Calculated properties

r2SCAN meta-GGA gives LaAgCu₂F₈ in #82 a magnetization M of 0.2 μB per atom.
HSE06+D3 gives RuOCl2 in Immm a magnetization M of 0.0 μB per atom.